First-principles data

compound & symmetry & system & method & density [g/cm³] & cohesive energy [eV/atom] & states at Fermi level [per eV per atom] \\
\hline
Ru$_2$NaAs$_2$ & I4/mmm & spin-unpolarized & DFT-r2SCAN & 6.95 & 4.31 & 0.46 \\
GaBaSi & P$\bar{6}$m2 & - & DFT-r2SCAN & 4.87 & 3.74 & 0.40 \\